DFT results

| Crystal | Symmetry | Method | Excess enthalpy over a mechanical mixture of P6̄m2 MoAs₂ and P6̄m2 MoP₂ [meV per atom] |
|---|---|---|---|
| MoAsP | #31 | HSE12s | 10.02 |